Calculated properties

When Th3P4-type La3Te4 is calculated with optB88-vdW, the conventional cell volume (28 atoms) is 910.8 Å³.
When B2 ruthenium aluminide is calculated with r²SCAN+SOC, the conventional cell volume (Z = 1) is 26.58 Å³.
When IrNi3Ta2 (space group R-3m) is calculated with r²SCAN-L, the conventional cell volume (hexagonal axes, Z = 3) is 245.1 Å³.
We ran DFT-r2SCAN on ZnNiSc2 (space group Amm2) and found that its conventional cell volume is 141.4 Å³, its number of formula units Z is 2 and its volume per atom is 17.68 Å³.
When ZrTa (space group P4/mmm) is calculated with TPSS, the conventional cell volume is 40.34 Å³, the number of atoms in the cell is 2 and the volume per atom is 20.17 Å³.
We ran DFT-PBEsol on W2TaS4 (space group C2/m) and found that its conventional cell volume is 224.1 Å³ and its number of formula units Z is 2.
We ran PET-OMat-S (machine-learned potential) on beta-antimony tetroxide (space group C2/c) and found that its conventional cell volume (24 atoms) is 322.7 Å³.
We ran DFT-PBEsol on Ni3Li (space group I4/mmm) and found that its conventional cell volume (16 atoms) is 166.1 Å³ and its volume per atom is 10.38 Å³.
When KRbZrClI3Br2 (space group P1) is calculated with DFT (LDA), the conventional cell volume is 304.3 Å³ and the number of atoms in the cell is 9.
We ran DFT-r2SCAN on CaAuTlIn (space group Pmma) and found that its conventional cell volume is 393.9 Å³ and its number of atoms in the cell is 16.
We ran DFT-r2SCAN on TlO2H (space group Pmn21) and found that its conventional cell volume (Z = 2) is 90.40 Å³.
We ran BEEF-vdW on NiPTe (space group P3m1) and found that its conventional cell volume (Z = 1) is 57.73 Å³ and its volume per atom is 19.24 Å³.
When NaCaP (space group P4/nmm) is calculated with DFT-r2SCAN, the conventional cell volume (Z = 2) is 137.4 Å³.
We ran r²SCAN+rVV10 on NiSbAs (space group P213) and found that its conventional cell volume (Z = 4) is 214.7 Å³ and its volume per atom is 17.89 Å³.
When ZnHgTe2 (space group P-4m2) is calculated with DFT-PBE, the conventional cell volume is 132.1 Å³ and the number of formula units Z is 1.
When In3Na2Ge (space group Cm) is calculated with DFT-r2SCAN, the conventional cell volume is 310.4 Å³ and the number of atoms in the cell is 12.